First-principles data

tetragonal Zn3MnO4 in I-42m, No. 121, temperature: 300, mass of: Mn, mass: 65.4
functional: Boltzmann equation in r2SCAN+U, with Mn's mass set to 65.4
remark: without scattering by spins
κl,avg (300 K, BTE, r2SCAN+U, mass of one element modified): 32.13 W m-1 K-1
κL along the highest-κL direction with one element's mass modified (BTE, r²SCAN+U, 300 K): 32.81 W m-1 K-1
lattice thermal conductivity along the least conductive direction at 300 K (BTE, r2SCAN+U, atomic mass of one element modified): 30.79 W m-1 K-1
lattice thermal conductivity anisotropy ratio κ_max/κ_min at 300 K (BTE, r2SCAN+U, one element's mass changed): 1.07
average isotopically pure lattice thermal conductivity at 300 K (BTE, r2SCAN+U, atomic mass of one element modified): 34.23 W m-1 K-1
a-axis lattice thermal conductivity at 300 K (BTE, r2SCAN+U, atomic mass of one element modified): 32.81 W m-1 K-1